Interstitial As (Asᵢ) diffusion in zinc blende ZnS (q = +1) was studied in RPA+ on HSE06's orbitals (remark: this method missed its lab check), where its energy barrier for migration in three dimensions equals 0.84 eV.
Within r2SCAN+rVV10, Ba₂GeO₄ (barium orthogermanate) [Pnma] is found to have an enthalpy of formation of -2.78 eV atom⁻¹.
Within r2SCAN, Sr₂AgO₂F [R3̄m] is found to have a modulus of elasticity in shear of 15.5 GPa, an elastic modulus of 42.8 GPa, a Poisson's ratio (μ) of 0.38, a density of 4.81 g cm⁻³, a bulk modulus −V(∂P/∂V) of 58.9 GPa and an elastic anisotropy index Aᵁ of 0.16.
Within r2SCAN, the lithium ytterbium fluoride LiYb₂F₇ [Cmm2] is found to have a Li–F nearest-neighbor distance of 1.98 Å and an Yb–F nearest-neighbor distance of 2.11 Å.
Within r2SCAN, In2GeS4 [C2/m] is found to have a stiffness coefficient c44 of 19.8 GPa, a stiffness coefficient c55 of 28.6 GPa, a stiffness coefficient c66 of 33.3 GPa, a stiffness coefficient c15 of 1.0 GPa, a stiffness coefficient c25 of -13.7 GPa and a stiffness coefficient c35 of -7.8 GPa.
Sr₂CuGe₂O₇ [P4̄2₁m] was studied in r2SCAN, where its energy above the convex hull equals 49 meV atom⁻¹, its cohesive energy per atom equals 5.11 eV atom⁻¹ and its density equals 4.60 g cm⁻³.
A (112̄0)-oriented surface of lithium cerium copper phosphide LiCeCu₂P₂ [P3̄m1] (5.9 Å film) was studied in PBEsol+SOC, where its electron work function equals 3.65 eV.
SrNiAgGe [P4/nmm] was studied in r2SCAN, where its real part ε1 of the complex permittivity for 633 nm light equals -6.2 and its ε2 at 633 nm equals 10.
SrLaTa₂O₃N₃ [P1] was studied in r2SCAN (remark: signs depend on the cell's orientation), where its e21 equals 0.72 C/m², its e22 equals 1.33 C/m², its e23 equals -0.62 C/m², its e24 equals 1.67 C/m², its e25 equals 0.31 C/m² and its e26 equals 1.84 C/m².
the Co-Cu-Sn compound CoCuSn [I4mm] (at 8 GPa) was studied in HSE06, where its magnetic moment per atom equals 0.64 Bohr magnetons per atom.
CsBa₂SnS₄Cl [I4/mcm] (at 600 K) was studied in r2SCAN+rVV10, where its median phonon MFP for thermal transport equals 9.4 nm, its median heat-carrier speed equals 2.1 km s⁻¹ and its κ-weighted median phonon relaxation time equals 4.3 ps.
Within r2SCAN, the scandium cobalt silicide Sc₂Co₃Si [P6₃/mmc] is found to have a number of electrons in occupied 3d states per Sc atom of 2.0, a centre of gravity of the occupied Sc 3d states with respect to the Fermi energy of -2.28 eV, a number of electrons in occupied 3d states per Co atom of 7.8, a centre of gravity of the occupied Co 3d states with respect to the Fermi energy of -2.56 eV, a number of electrons in occupied 3p states per Si atom of 3.4 and a centre of gravity of the occupied Si 3p states with respect to the Fermi energy of -3.72 eV.
Within r2SCAN, pyrochlore-type PbTcO₃ is found to have a bare plasma frequency ωpl of 2.37 eV, an RMS Fermi velocity of 4.05 ×10⁵ m/s, a ρλ of 37.5 ×10⁻¹⁶ Ω m² and a degree of spin polarization of the current of 88 %.
Within r2SCAN, the scandium tin oxide Sc₆Sn₂O [P3̄m1] is found to have a stiffness coefficient c11 of 157 GPa, a stiffness coefficient c12 of 58.3 GPa, a stiffness coefficient c13 of 42.6 GPa, a stiffness coefficient c33 of 164 GPa, a stiffness coefficient c44 of 43.7 GPa and a stiffness coefficient c14 of -2.7 GPa.
Sc2TeS2 [Immm] (at 600 K) was studied in r2SCAN+rVV10, where its 100 × F_cubic/F_harmonic at classical thermal displacements equals 25, its percent of heat-carrying phonon scattering due to four-phonon processes equals 25 and its coherences' conductivity κC as a percentage of total lattice thermal conductivity equals 8.
the scandium sulfide Sc₄S [R3̄m] (at 1 GPa) was studied in HSE06 (remark: without LO-TO splitting), where its ω_max(Γ) equals 347 cm-1.